r2SCAN gives orthorhombic Cr3CN2 (space group Immm, orthorhombic) a bulk modulus K of 264 GPa.
r2SCAN+rVV10 predicts that hexagonal Nd3ScBi5 (space group P6_3/mcm, hexagonal) has a mass per unit volume of 9.61 g/cc, an E_hull (compound itself excluded from the hull) of 27 meV per atom and a D(EF) of 0.29 per eV per atom.
r2SCAN+U gives tetragonal CrGeIrO6 (space group P4_2nm, tetragonal) a magnetization M of 0.11 μB/atom.
SCAN+rVV10 gives ZrHfZn4 (space group F-43m) an average DOS within approximately ±0.2 eV of the Fermi level of 1.154 states/eV per atom.